[r2SCAN meta-GGA] triclinic Ni1 O1 S1 Sn1 (space group P1̄, triclinic): mean Bader basin volume (Ni) = 10.8 Å³, mean Bader basin volume (Sn) = 21.4 Å³, mean Bader basin volume (O) = 13.3 Å³, mean Bader basin volume (S) = 21.6 Å³
[r2SCAN meta-GGA] orthorhombic Co2 La1 N1 Sn1 (space group Cmcm, orthorhombic): states at the Fermi level per eV per atom of its element (La 5d) = 0.26, states at the Fermi level per eV per atom of its element (La 4f) = 0.081, states at the Fermi level per eV per atom of its element (Co 3d) = 0.56, states at the Fermi level per eV per atom of its element (Sn 5s) = 0.019, states at the Fermi level per eV per atom of its element (Sn 5p) = 0.20, states at the Fermi level per eV per atom of its element (N 2p) = 0.18
[r²SCAN+rVV10] monoclinic Cs3 Te6 U2 Y1 (space group C2/m, monoclinic): nearest neighbours (Y–Te) = 3.12 Å, nearest neighbours (U–Te) = 3.19 Å, nearest neighbours (Cs–Te) = 3.77 Å
[r2SCAN meta-GGA] tetragonal Ru5 Sc3 Si2 (space group P4/mbm, tetragonal): field gradient Vzz (Si) = 0.79 ×10²¹ V/m², field gradient's asymmetry (Si) = 0.23
[HSE06 + spin-orbit coupling] alpha-LAH, negative charge carriers (e⁻): highest power factor over relaxation time (with a coefficient of at least 100 microvolt per K, 300 K) = 12 ×10¹⁰ W/(m K² s)
[r2SCAN meta-GGA] orthorhombic Au5 Sn1 Y6 (space group Cmmm, orthorhombic): electrons per atom (filled shells, Sn 5p) = 3.3, band centre from the Fermi level (filled shells, Sn 5p) = -2.46 eV
[DFT (PBEsol)] tetragonal In1 Ni2 Np2 (space group P4/mbm, tetragonal) (remark: not the ground state): lattice constant a = 7.016 Å, lattice constant c = 3.734 Å
[r²SCAN+rVV10 with HSE06 band edges] triclinic Cl3 I2 Ta1 (space group P1̄, triclinic), missing iodine atom (v_{I}), Wyckoff position 2i (0.5, 0.61, 0.35) (remark: further charges may be stable): zero phonon line (hole capture at charge 0) = 1.21 eV, relaxation energy (hole capture at charge 0) = 0.23 eV, mean phonon energy (hole capture at charge 0) = 31 meV, lower bound on the Huang Rhys factor (hole capture at charge 0) = 7.2, classical barrier to nonradiative capture (hole capture at charge 0) = 1.08 eV, emission peak if radiative (hole capture at charge 0) = 0.99 eV
[r²SCAN+U] orthorhombic Li1 O8 U3 (space group Amm2, orthorhombic): rms displacement along one axis at 298 K (Li) = 0.112 Å, rms displacement along one axis at 298 K (U) = 0.060 Å, rms displacement along one axis at 298 K (O) = 0.098 Å
[r2SCAN meta-GGA] PuGe3 (space group Pm-3m): shear modulus = 47 GPa
[HSE06 hybrid DFT] (1 0 0) orthorhombic Hg2 Mg1 S3 surface (space group Imm2, orthorhombic), outermost layer Hg2 Mg1 S3, subsurface Hg2 Mg1 S3, from the bulk band edges: surface ionization energy = 6.35 eV
[HSE06 + spin-orbit coupling] hexagonal Na6 P4 W1 (space group P6₃mc, hexagonal), negative charge carriers (e⁻): Seebeck coefficient at 900 K (doping 1e+18 per cm³) = -758 μV/K, Seebeck coefficient at 900 K (doping 1e+19 per cm³) = -560 μV/K, Seebeck coefficient at 900 K (doping 1e+20 per cm³) = -362 μV/K, Seebeck coefficient at 900 K (doping 1e+21 per cm³) = -167 μV/K
[r2SCAN meta-GGA] Rb3Mg2SnF9 (space group P-3m1): mean Bader charge (Rb) = 0.90 e, mean Bader charge (Mg) = 1.79 e, mean Bader charge (Sn) = 1.65 e, mean Bader charge (F) = -0.88 e
[r2SCAN meta-GGA] monoclinic Ca1 Ir1 O4 (space group Pc, monoclinic): distance to the next valence band of its spin = 0.09 eV
[r2SCAN meta-GGA] Pt3Cu5 (space group Cmmm): calculated band gap with spin-orbit coupling = 0.00 eV
[r²SCAN+D4] tetragonal O1 Po1 Sr2 (space group P4/nmm, tetragonal): lowest optical phonon at the zone centre (negative if imaginary) = 40.68 cm⁻¹, mean electronic relative permittivity = 5.295, long-wavelength refractive index (mean over directions) = 2.301, birefringence (extraordinary less ordinary index) = -0.118
[r2SCAN meta-GGA] monoclinic O8 Sc1 Se2 V1 (space group P2₁/c, monoclinic): elastic constant (C11) = 69.6 GPa, elastic constant (C12) = 18.6 GPa, elastic constant (C13) = 16.0 GPa, elastic constant (C22) = 77.1 GPa, elastic constant (C23) = 23.5 GPa, elastic constant (C33) = 74.9 GPa
[r2SCAN meta-GGA] hexagonal Sc1 Sn2 Y1 Zn2 (space group P6₃/mmc, hexagonal): field gradient Vzz (Y) = 0.36 ×10²¹ V/m², field gradient's asymmetry (Y) = 0.00, field gradient Vzz (Sc) = 0.13 ×10²¹ V/m², field gradient's asymmetry (Sc) = 0.00, quadrupole coupling size (Sc) = 0.682 MHz, highest NQR line (Sc) = 0.146 MHz
[r2SCAN meta-GGA] CaIrO3-type sodium trifluorozincate: electron mass (along a) = 0.49 m_e, electron mass (along c) = 0.52 m_e, electron mass (along b) = 0.56 m_e
[r²SCAN with HSE06 band edges] orthorhombic potassium beryllium phosphate (space group Pna2₁, orthorhombic), gallium-for-beryllium substitution (Ga_{Be}): transition level above valence band (+1/-1) = 4.72 eV, transition level below conduction band (+1/-1) = 2.49 eV
[DFT (PBEsol)] hexagonal C1 Cu4 S1 Sr1 (space group P6̄m2, hexagonal): formation energy = 0.47 eV/atom
[r²SCAN+U] Mo2O2(PO4)(P2O7) (space group P-1): electrons per atom (filled shells, Mo 4d) = 3.4, band centre from the valence band top (filled shells, Mo 4d) = -5.19 eV, electrons per atom (filled shells, P 3p) = 1.0, band centre from the valence band top (filled shells, P 3p) = -6.48 eV, electrons per atom (filled shells, O 2p) = 4.9, band centre from the valence band top (filled shells, O 2p) = -4.09 eV
[r²SCAN+D3(BJ)] tetragonal yttrium orthoniobate, uniaxial strain ε = +0.75% along [001]: lowest optical phonon at the zone centre (negative if imaginary) = 107.4 cm⁻¹, mean electronic relative permittivity = 4.428, long-wavelength refractive index (mean over directions) = 2.104, birefringence (extraordinary less ordinary index) = -0.061
[r²SCAN+rVV10] triclinic C₂₄H₃₇AuCl₄O₁₀ (space group P1̄, triclinic): calculated band gap = 0.41 eV